## monoclinic F7 I1 Rb2 in C2/c, No. 15
DFT (r2SCAN) results
effective mass of holes normal to the (100) plane: 16 m₀
mh* along b: 20 m₀
hole effective mass along the c axis: 30 m₀